DFT results

crystal, method, result
Fm-3m CaTe(100) on Fd-3m Si(111), r2SCAN+rVV10 with HSE06 band edges, VBM of CaTe relative to Si -1.10 eV; CBM of CaTe relative to Si -0.189 eV
Pnma GeS(100) on F-43m ZnTe(110), r2SCAN+rVV10 with HSE06 band edges, VBM of GeS relative to ZnTe 0.334 eV; CBM of GeS relative to ZnTe -0.0110 eV
"Mg2Ge (110)/MgSe2 (110) heterointerface, coincidence cell 2", r2SCAN+rVV10 with HSE06 band edges, VBM of Mg2Ge relative to MgSe2 1.50 eV; CBM of Mg2Ge relative to MgSe2 -0.748 eV
RbF (100)/BaNb2O6 (021) heterointerface, r2SCAN+rVV10 with HSE06 band edges, VBM of RbF relative to BaNb2O6 -1.05 eV; CBM of RbF relative to BaNb2O6 2.35 eV